Computed values

NiGeB2O6 (space group R-3) by r2SCAN+U, fully quasi-harmonic → average linear thermal expansivity at T = 300 K from a full QHA calculation with r2SCAN+U 6.4 ppm/K